Simulation summary

1. CaRuNiO6 (space group P312): r2SCAN meta-GGA (remark: another spin order may be lower) total spin moment 2.00 μB/formula unit
2. C2/c clinoferrosilite (FeSiO$_3$): r2SCAN+rVV10 (remark: other calculations of this phase find no net moment) total spin moment 4.0 μB/formula unit
3. monoclinic KHI$_2$ (space group P2$_1$/c, #14): r2SCANh total spin moment 0.00 μB/formula unit
4. rhombohedral Pd$_4$Ni (space group R-3m, #166): r2SCAN meta-GGA total spin moment 2.33 μB/formula unit
5. Pt3CoNi8 (space group Pmmm): DFT (PBEsol) (remark: another spin order may be lower) total spin moment 8.06 μB/formula unit
6. SrSn3O4 (space group P-62c): HSE06 hybrid DFT total spin moment 0.00 μB/formula unit
7. MoMn2 (space group P63/mmc): r2SCAN meta-GGA total spin moment 0.00 μB/formula unit
8. Cu2MgSiS4 (space group I-42m): r2SCAN+rVV10 total spin moment 0.00 μB/formula unit
9. Cs3MnCl5 (space group I4/mcm): mTASK (remark: other calculations of this phase find no net moment) total spin moment 5.00 μB/formula unit
10. orthorhombic Cr$_3$B$_4$ (space group Immm, #71): PBE+D3 total spin moment 0.00 μB/formula unit
11. DyNiSn (space group Pnma): r2SCAN meta-GGA (remark: 4f moments left out) total spin moment 0.00 μB/formula unit
12. tetragonal PdRuHf$_4$ (space group P4/mmm, #123): DFT (PBE) total spin moment 0.00 μB/formula unit
13. tetragonal GaFeIr$_2$ (space group P4/mmm, #123): r2SCAN meta-GGA total spin moment 4.42 μB/formula unit
14. Ti2W3N5 (space group Cm): r2SCANh total spin moment 0.00 μB/formula unit
15. monoclinic Al$_3$GaAs$_2$P$_2$ (space group C2, #5): HSE06 hybrid DFT total spin moment 0.00 μB/formula unit
16. hexagonal V$_5$Si$_3$O (space group P6$_3$/mcm, #193): DFT (PBE) total spin moment 0.00 μB/formula unit